Task: estimate the r²SCAN result for orthorhombic CuLi₃Te₂ in Ibam.
Answer: hole mass (along a) 0.61 m_e, hole mass (along c) 0.84 m_e and hole mass (along b) 1.0 m_e

Task: estimate the GGA-PBEsol result for Cu2CdPbSTe3 in Cm.
Answer: lowest optical phonon at the zone centre (negative if imaginary) 42.47 cm⁻¹

Task: estimate the GGA-PBEsol result for InTaO4 in Cmcm (-0.8% biaxial strain in the (001) plane).
Answer: mean electron effective mass 0.57 m_e

Q: What does DD-r2SCANH with spin-orbit coupling give for AsN9 in P21/c?
A: The calculated band gap is 6.05 eV.

Task: estimate the r2SCAN+rVV10 result for hexagonal BiAgSr in P6₃/mmc.
Answer: sunlight absorbed by an opaque piece 54 %, daylight through a 10 nm film 14 %, width of hyperbolic range 0.00 eV and mean interband ε2 from 800 to 2500 nm 6.4

Task: estimate the r²SCAN result for a (21-1) slab of monoclinic Sn₅Cu₆ in C2/c.
Answer: work function 4.54 eV

Task: estimate the GGA-PBEsol result for TaNb3V4Al4 in Pmm2 (+1% biaxial strain in the (001) plane, other dimensions held).
Answer: density of states within about 0.4 eV of the Fermi level 0.894 states/eV per atom, energy relative to the unstrained cell 3.776 meV/atom and mean in-plane stress, positive in tension 3.811 GPa

Task: estimate the r²SCAN result for Mn2FeGe3 in Cmmm.
Answer: bulk modulus 128 GPa

Task: estimate the r²SCAN result for hexagonal NiCo₇ in P-6m2.
Answer: formation energy -0.02 eV/atom

Q: What does the study of doping limits (r2SCAN+rVV10, against HSE06's band edges) give for tetragonal In₄GeSb₂Te in I-42m?
A: The n-type doping limit below the conduction-band bottom is -0.19 eV and the p-type doping limit above the valence-band top is 0.27 eV.

Task: estimate the r²SCAN result for a random alloy of Si0.627Ge0.373 in Fd-3m.
Answer: mean nearest neighbour distances (Si–Si) 2.36 Å, mean nearest neighbour distances (Si–Ge) 2.40 Å and mean nearest neighbour distances (Ge–Ge) 2.44 Å

Task: estimate the r2SCAN+U result for tetragonal CoTlLiF₆ in P4₂nm.
Answer: electron mass (in the ab plane) 0.69 m_e and electron mass (along c) 0.65 m_e